First-principles data

When the orthorhombic Mn3Fe4Co2Ni(110) surface (#47) (8.0 Å film) is calculated with GGA-PBEsol (remark: doubtful), the mean nearest-neighbor separation is 2.391 Å, the film thickness (nucleus to nucleus) is 6.097 Å and the shortest interatomic distance is 2.361 Å.

We ran HSE06+SOC on orthorhombic ScIrSi (#62) and found that its conductivity-to-relaxation-time ratio (undoped, a direction, 300 K) is 12 ×10¹⁸ per Ω m s, its conductivity-to-relaxation-time ratio (undoped, a direction, 600 K) is 14 ×10¹⁸ per Ω m s, its conductivity-to-relaxation-time ratio (undoped, a direction, 900 K) is 18 ×10¹⁸ per Ω m s, its intrinsic electrical conductivity in the b direction divided by the relaxation time at 300 K is 21 ×10¹⁸ per Ω m s, its intrinsic electrical conductivity in the b direction divided by the relaxation time at 600 K is 27 ×10¹⁸ per Ω m s and its intrinsic electrical conductivity in the b direction divided by the relaxation time at 900 K is 34 ×10¹⁸ per Ω m s.

We ran GGA-PBEsol on a Si-on-C substitution in monoclinic Ti3TaC (#12) (1 in 6) and found that its substitution energy is 2.49 eV.

We ran HSE on rhombohedral ZnIn4Sb4S (#160) (remark: doubtful: the gap is so narrow that the bands may be inverted) and found that its electron effective mass is 0.03 m₀.